When S vacancy in chalcopyrite AgGaS2 (I-42d) is calculated with DD-RSH-CAM, the 0–0 transition energy for hole capture starting from charge state -1 is 2.35 eV, the Franck-Condon shift d_FC for capture of a hole by a center of charge -1 is 0.37 eV, the mean phonon energy E_ph for capture of a hole by the -1 charge state is 28 meV, the S (Huang–Rhys, lower bound) for h⁺ capture at q = -1 is 13.5, the crossing-point barrier for nonradiative multiphonon hole capture by the center in charge state -1 is 2.63 eV and the PL peak position for radiative hole capture by the -1 charge state is 1.98 eV. We ran r2SCAN with HSE06 band edges on V_Ir in cubic IrSbTe (P213) and found that its 0–0 transition energy for hole capture starting from charge state -1 is 0.73 eV, its Franck-Condon shift d_FC for capture of a hole by a center of charge -1 is 0.08 eV, its PL peak position for radiative hole capture by the -1 charge state is 0.65 eV and its PL FWHM (300 K, hole capture, initial charge -1) is 0.15 eV. We ran r2SCAN+rVV10 with HSE06 band edges on V_S in NbS3-I (P-1) (2i position, fractional coordinates 0.38, 0.38, 0.19) and found that its ZPL energy for electron capture by the +1 charge state is 0.71 eV, its reorganisation energy λ for electron capture by a centre of charge +1 is 0.28 eV, its average phonon energy for electron capture in charge state +1 is 26 meV, its S (Huang–Rhys, lower bound) for e⁻ capture at q = +1 is 10.8, its classical NMP barrier (e⁻ capture, initial charge state +1) is 0.16 eV and its free-to-bound emission peak (radiative electron capture, initial q = +1) is 0.43 eV. We ran r2SCAN+rVV10 with HSE06 band edges on La_Th in tetragonal ThCl4 (I41/amd) (remark: further charges may be stable) and found that its ZPL energy for electron capture by the 0 charge state is 4.10 eV, its reorganisation energy λ for electron capture by a centre of charge 0 is 1.61 eV, its average phonon energy for electron capture in charge state 0 is 26 meV, its S (Huang–Rhys, lower bound) for e⁻ capture at q = 0 is 62.2, its classical NMP barrier (e⁻ capture, initial charge state 0) is 0.96 eV and its free-to-bound emission peak (radiative electron capture, initial q = 0) is 2.49 eV. When Ti_Hf in tetragonal ordered Hf0.5Ti0.5O2 (I41/a) is calculated with r2SCAN with HSE06 band edges, the 0–0 transition energy for hole capture starting from charge state -1 is 3.70 eV, the Franck-Condon shift d_FC for capture of a hole by a center of charge -1 is 0.64 eV, the mean phonon energy E_ph for capture of a hole by the -1 charge state is 79 meV, the S (Huang–Rhys, lower bound) for h⁺ capture at q = -1 is 8.1 and the PL peak position for radiative hole capture by the -1 charge state is 3.06 eV. We ran r2SCAN with HSE06 band edges on Si on As's site in BiAsO4 (P21/c) (remark: further charges may be stable) and found that its ZPL energy for electron capture by the 0 charge state is 3.81 eV, its reorganisation energy λ for electron capture by a centre of charge 0 is 1.41 eV, its average phonon energy for electron capture in charge state 0 is 56 meV, its classical NMP barrier (e⁻ capture, initial charge state 0) is 1.02 eV, its free-to-bound emission peak (radiative electron capture, initial q = 0) is 2.40 eV and its emission FWHM at room temperature for electron capture in charge state 0 is 0.74 eV. When Mg on Er's site in Er2Ge2O7 (P41212) is calculated with r2SCAN with HSE06 band edges, the ZPL energy for electron capture by the 0 charge state is 4.11 eV, the reorganisation energy λ for electron capture by a centre of charge 0 is 1.28 eV, the average phonon energy for electron capture in charge state 0 is 59 meV, the S (Huang–Rhys, lower bound) for e⁻ capture at q = 0 is 21.9, the classical NMP barrier (e⁻ capture, initial charge state 0) is 1.56 eV and the free-to-bound emission peak (radiative electron capture, initial q = 0) is 2.83 eV. When N on O's site in CaSc2TiO6 (R3) (site 9b at 0.02 0.33 0.12) is calculated with r2SCAN with HSE06 band edges, the ZPL energy for electron capture by the 0 charge state is 3.25 eV, the reorganisation energy λ for electron capture by a centre of charge 0 is 1.19 eV, the average phonon energy for electron capture in charge state 0 is 60 meV, the S (Huang–Rhys, lower bound) for e⁻ capture at q = 0 is 19.9 and the free-to-bound emission peak (radiative electron capture, initial q = 0) is 2.06 eV. We ran r2SCAN with HSE06 band edges on Mg_Y in rhombohedral Y6TeO12 (R-3) and found that its ZPL energy for electron capture by the 0 charge state is 3.34 eV, its reorganisation energy λ for electron capture by a centre of charge 0 is 1.39 eV, its average phonon energy for electron capture in charge state 0 is 55 meV, its S (Huang–Rhys, lower bound) for e⁻ capture at q = 0 is 25.2, its classical NMP barrier (e⁻ capture, initial charge state 0) is 0.69 eV and its free-to-bound emission peak (radiative electron capture, initial q = 0) is 1.96 eV. We ran r2SCAN with HSE06 band edges on C_i in hafnon (HfSiO4) (remark: further charges may be stable) and found that its 0–0 transition energy for hole capture starting from charge state -1 is 4.07 eV, its Franck-Condon shift d_FC for capture of a hole by a center of charge -1 is 1.38 eV, its PL peak position for radiative hole capture by the -1 charge state is 2.69 eV and its PL FWHM (300 K, hole capture, initial charge -1) is 0.78 eV. We ran r2SCAN with HSE06 band edges on K on Ba's site in BaNbSbO6 (P-31c) and found that its ZPL energy for electron capture by the 0 charge state is 3.25 eV, its reorganisation energy λ for electron capture by a centre of charge 0 is 1.20 eV, its average phonon energy for electron capture in charge state 0 is 54 meV, its classical NMP barrier (e⁻ capture, initial charge state 0) is 0.88 eV, its free-to-bound emission peak (radiative electron capture, initial q = 0) is 2.05 eV and its emission FWHM at room temperature for electron capture in charge state 0 is 0.68 eV. When Pt_C in diamond (C) is calculated with DD-RSH-CAM, the ZPL energy for electron capture by the +1 charge state is 2.89 eV, the reorganisation energy λ for electron capture by a centre of charge +1 is 0.30 eV, the average phonon energy for electron capture in charge state +1 is 86 meV, the classical NMP barrier (e⁻ capture, initial charge state +1) is 5.54 eV, the free-to-bound emission peak (radiative electron capture, initial q = +1) is 2.59 eV and the emission FWHM at room temperature for electron capture in charge state +1 is 0.39 eV.